Computed values

Within r2SCAN, PbTiO4 [I4_1md, no. 109] is found to have a strongest Raman line of 380 cm-1, a strongest Raman line percent of area of 33, a strongest Raman line efficiency of 1300 ×10⁻⁹ per cm per sr, a total Raman efficiency of 4000 ×10⁻⁹ per cm per sr and a mean electronic permittivity of 6.63.

YbPdH3 [Pm-3m] was studied in r2SCAN, where its highest phonon frequency equals 1378 cm-1, its mean phonon frequency equals 526 cm-1, its Debye temperature of the mean phonon frequency equals 1010 K, its widest phonon gap equals 207 cm-1, its zero point energy equals 97.9 meV/atom and its isochoric specific heat at 298 K equals 0.271 J/(g K).

Mo2AlC [R3m, no. 160] was studied in r2SCAN, where its superconducting temperature at other mu star (0.10) equals 0.81 K and its superconducting temperature at other mu star (0.16) equals 0.00 K.

Within r2SCAN+rVV10, the tetragonal SrGa4(101)/rhombohedral GeSb2Te4(0001) interface is found to have a shortest distance across of 2.68 Å and an interface dipole of -2.16 eV.